Simulation summary

r2SCAN+U run on Mo₂NiO₆ in C2/m, #12 finished: net moment per formula unit = 0.00 μB
r²SCAN run on kesterite-type ZnAg₂GeS₄ finished: net moment per formula unit = 0.00 μB
r²SCAN run on SnZrBaO₅ in Pnma, #62 finished: net moment per formula unit = 0.00 μB
r²SCAN run on FeYN₂ in I4̄2d, #122 finished: net moment per formula unit = 0.00 μB
r2SCAN+rVV10 run on PdTl₂Te₂ in Pbam, #55 finished: net moment per formula unit = 0.00 μB
r²SCAN run on PdZn₃O₄ in P4₂/mmc, #131 finished: net moment per formula unit = 0.00 μB
r²SCAN run on VRb₂Cl₄Br₂ in I4/mmm, #139 finished: net moment per formula unit = 1.00 μB
WC run on Fe9Ga2Ge in I4/mmm (remark: another spin order may be lower) finished: net moment per formula unit = 17.94 μB
r²SCAN run on NaLuF₄ (sodium lutetium fluoride) in P4/nbm, #125 finished: net moment per formula unit = 0.00 μB
HSE06 run on AlGaCu₂S₄ in I4̄, #82 finished: net moment per formula unit = 0.00 μB
r2SCAN+rVV10 run on CuGdS₂ in P2₁/c, #14 (remark: the magnetic order is undecided) finished: net moment per formula unit = 0.00 μB
r²SCAN run on In₃CdIr₂Ba₂ in Cm, #8 finished: net moment per formula unit = 0.00 μB
r2SCAN+U run on FeNa₄O₃ in Cc, #9 finished: net moment per formula unit = 0.00 μB
GGA-PBE run on InNi₂Co₃La in P6₃/mmc, #194 (remark: another spin order may be lower) finished: net moment per formula unit = 4.24 μB
r²SCAN run on Cs2Hg15Cd2 in R-3m finished: net moment per formula unit = 0.00 μB
rev-vdW-DF2 run on 1T-iron(II) iodide (remark: in its own antiferromagnetic order) finished: net moment per formula unit = 0.00 μB